crystal  symmetry  theory  remark  total magnetic moment per atom [Bohr magnetons per atom]
RhTeBr  P3m1  r2SCAN+rVV10  -  0.00
RbNiF4  P4/mmm  r2SCAN+U  the magnetic order is undecided  0.00
CoSiF8  C2/m  r2SCAN+U  -  0.00
YInS2  R-3m  GGA-PBE  -  0.00
HoMn6GaGe5  Cmm2  r²SCAN  4f moments left out  0.00
K4CrMoO8  P21/m  r²SCAN  -  0.00
KLiZnCl4  P2  r2SCANh  -  0.00
Be2Al3As3I4  C2  HSE06+D3  -  0.00
ScCuAs2  P4/nmm  r2SCAN+rVV10  -  0.00
Mg3TiN3F  R3m  r²SCAN  -  0.00
Mg4Pd3Bi  R-3m  r²SCAN  -  0.00
calcite lutetium borate  R-3c  r²SCAN  -  0.00
Ta3MoC4  P3m1  r²SCAN  -  0.00
Ba6B14O27  C2  r²SCAN  -  0.00
BaNb2Si3O12  P2_13  r²SCAN  -  0.00
Mn2NiSi6  Pmmm  r²SCAN  -  0.00
NaHg  I4/mmm  GGA-PBEsol  -  0.00
BaHfN2  P4/nmm  HSE06  -  0.00
NiTa4Se3  Pmc2_1  r2SCAN+rVV10  -  0.00
Cu2Ti3O7  C2/m  HSE06  -  0.00
NaAg3O2  Ibam  HSE06  -  0.00
ZrTa3C4  Cmmm  r²SCAN  -  0.00
SrPtIr2O6  C2/m  r²SCAN  -  0.00
wurtz-kesterite Li2ZnGeSe4  -  r2SCAN+rVV10  -  0.00